Pb6 S2 Se3 Te1 [Amm2]
functional: HSE06
conventional cell volume (Z = 2): 710.1 Å³
volume per atom: 29.59 Å³

Cu1 Rh3 Tb2 [R-3m]
functional: r2SCAN
unit cell volume (hexagonal axes, Z = 3): 309.4 Å³

B1 Rb1 Se3 [P2_1/c]
functional: r2SCAN
unit cell volume (Z = 4): 554.2 Å³

As2 Cr1 Ho2 [P3m1]
functional: PBE
unit cell volume: 215.7 Å³
number of atoms in the cell: 10
volume per atom: 21.57 Å³

Ni3 Rh1 Ru4 [P2/m]
functional: PBEsol
unit cell volume (8 atoms): 99.48 Å³

RuTaO4 [Cmmm]
functional: SevenNet-0 (machine-learned potential)
volume of the conventional unit cell (12 atoms): 137.5 Å³

As2 Ni1 Sr1 Ti1 [I-4m2]
functional: MACE-MPA-0 (machine-learned potential)
volume of the unit cell: 205.7 Å³
number of atoms in the cell: 10

Al1 Ir4 Sc3 [Pmmm]
functional: r2SCAN
unit-cell volume (8 atoms): 126.0 Å³
volume per atom: 15.75 Å³

Br7 Cu4 Rb1 [Pmn2_1]
functional: r2SCAN+rVV10
volume of the conventional unit cell (Z = 2): 643.4 Å³
volume per atom: 26.81 Å³

O6 P2 Zn1 [C2/c]
functional: MACE-MPA-0 (machine-learned potential)
unit cell volume (Z = 4): 434.8 Å³

spinel Mg2SiO4
functional: MS2
cell volume V (Z = 8): 521.7 Å³
volume per atom: 9.316 Å³

Ag1 Al1 S2 [P3m1]
functional: AM05
volume of the unit cell: 71.69 Å³
number of formula units Z: 1

Ca1 O8 Pt3 Sr1 [R3m]
functional: PBEsol
unit cell volume (hexagonal axes): 530.3 Å³
number of formula units Z: 3

Co1 K1 O8 Pt3 [R-3m]
functional: r2SCAN
cell volume V (hexagonal axes, 39 atoms): 603.3 Å³

Al1 V4 W3 [R3m]
functional: r2SCAN
unit cell volume (hexagonal axes): 348.0 Å³
number of formula units Z: 3

Rh7Ag [Fm-3m]
functional: LDA
unit-cell volume (32 atoms): 435.1 Å³
volume per atom: 13.60 Å³